Computed values

compound	space group	functional	result
intermetallic LaNi2Rh3	P6/mmm, No. 191	DFT-r2SCAN	PDOS(E_F) of lanthanum 5d orbitals per eV per atom of La 0.24; PDOS(E_F) of lanthanum 4f orbitals per eV per atom of La 0.063; PDOS(E_F) of nickel 3d orbitals per eV per atom of Ni 0.94; PDOS(E_F) of rhodium 4d orbitals per eV per atom of Rh 0.99
CoTa4S8	P63/mmc	DFT-r2SCAN	PDOS(E_F) of cobalt 3d orbitals per eV per atom of Co 0.31; PDOS(E_F) of tantalum 5d orbitals per eV per atom of Ta 0.62; PDOS(E_F) of sulfur 3p orbitals per eV per atom of S 0.11
Zn5Ga7	C2/m	DFT-r2SCAN	PDOS(E_F) of zinc 3d orbitals per eV per atom of Zn 0.011; PDOS(E_F) of gallium 4s orbitals per eV per atom of Ga 0.13; PDOS(E_F) of gallium 4p orbitals per eV per atom of Ga 0.27
intermetallic CaAu2Zn10	Fmmm, No. 69	DFT-r2SCAN	PDOS(E_F) of calcium 3d orbitals per eV per atom of Ca 0.81; PDOS(E_F) of gold 5d orbitals per eV per atom of Au 0.077; PDOS(E_F) of zinc 3d orbitals per eV per atom of Zn 0.007
GaY4SeS2	P2/m, No. 10	DFT-r2SCAN	PDOS(E_F) of yttrium 4d orbitals per eV per atom of Y 0.56; PDOS(E_F) of gallium 4s orbitals per eV per atom of Ga 0.004; PDOS(E_F) of gallium 4p orbitals per eV per atom of Ga 0.41; PDOS(E_F) of selenium 4p orbitals per eV per atom of Se 0.067; PDOS(E_F) of sulfur 3p orbitals per eV per atom of S 0.061
scandium hafnium nitride (Sc5HfN5)	C2/m, No. 12	DFT-r2SCAN	PDOS(E_F) of scandium 3d orbitals per eV per atom of Sc 0.47; PDOS(E_F) of hafnium 5d orbitals per eV per atom of Hf 0.35; PDOS(E_F) of nitrogen 2p orbitals per eV per atom of N 0.050
iridium gold boride (Ir4Au2B3)	Amm2, No. 38	DFT-r2SCAN	PDOS(E_F) of iridium 5d orbitals per eV per atom of Ir 0.45; PDOS(E_F) of gold 5d orbitals per eV per atom of Au 0.11; PDOS(E_F) of boron 2p orbitals per eV per atom of B 0.11
alpha-zirconium monosilicide	Pnma, No. 62	DFT-r2SCAN	PDOS(E_F) of zirconium 4d orbitals per eV per atom of Zr 0.35; PDOS(E_F) of silicon 3p orbitals per eV per atom of Si 0.063
Tl3MnCr3Se8	R-3m	DFT-r2SCAN	PDOS(E_F) of thallium 6s orbitals per eV per atom of Tl 0.043; PDOS(E_F) of thallium 6p orbitals per eV per atom of Tl 0.046; PDOS(E_F) of manganese 3d orbitals per eV per atom of Mn 0.28; PDOS(E_F) of chromium 3d orbitals per eV per atom of Cr 0.048; PDOS(E_F) of selenium 4p orbitals per eV per atom of Se 0.17
lanthanum tin selenide (La2SnSe)	Cmcm, No. 63	r2SCAN+rVV10	PDOS(E_F) of lanthanum 5d orbitals per eV per atom of La 0.81; PDOS(E_F) of lanthanum 4f orbitals per eV per atom of La 0.16; PDOS(E_F) of tin 5s orbitals per eV per atom of Sn 0.007; PDOS(E_F) of tin 5p orbitals per eV per atom of Sn 0.23; PDOS(E_F) of selenium 4p orbitals per eV per atom of Se 0.074
Pd2Zn5	C2/c	DFT-r2SCAN	PDOS(E_F) of palladium 4d orbitals per eV per atom of Pd 0.17; PDOS(E_F) of zinc 3d orbitals per eV per atom of Zn 0.007
Gd4BC2Br3	P21/m	DFT-r2SCAN	PDOS(E_F) of gadolinium 5d orbitals per eV per atom of Gd 0.35; PDOS(E_F) of gadolinium 4f orbitals per eV per atom of Gd 0.010; PDOS(E_F) of boron 2p orbitals per eV per atom of B 0.10; PDOS(E_F) of carbon 2p orbitals per eV per atom of C 0.051; PDOS(E_F) of bromine 4p orbitals per eV per atom of Br 0.022
intermetallic CrRh6Al	P4/mmm, No. 123	DFT-r2SCAN	PDOS(E_F) of chromium 3d orbitals per eV per atom of Cr 1.05; PDOS(E_F) of rhodium 4d orbitals per eV per atom of Rh 0.81; PDOS(E_F) of aluminum 3p orbitals per eV per atom of Al 0.099
intermetallic Pd4Au3	C2/m, No. 12	DFT-r2SCAN	PDOS(E_F) of palladium 4d orbitals per eV per atom of Pd 1.05; PDOS(E_F) of gold 5d orbitals per eV per atom of Au 0.18
intermetallic Ba2Pt3AgBi4	P-4m2, No. 115	r2SCAN+rVV10	PDOS(E_F) of barium 5d orbitals per eV per atom of Ba 0.34; PDOS(E_F) of platinum 5d orbitals per eV per atom of Pt 0.32; PDOS(E_F) of silver 4d orbitals per eV per atom of Ag 0.061; PDOS(E_F) of bismuth 6s orbitals per eV per atom of Bi 0.043; PDOS(E_F) of bismuth 6p orbitals per eV per atom of Bi 0.48
intermetallic La4NiRh	P21/m, No. 11	DFT-r2SCAN	PDOS(E_F) of lanthanum 5d orbitals per eV per atom of La 1.15; PDOS(E_F) of lanthanum 4f orbitals per eV per atom of La 0.11; PDOS(E_F) of nickel 3d orbitals per eV per atom of Ni 0.33; PDOS(E_F) of rhodium 4d orbitals per eV per atom of Rh 0.29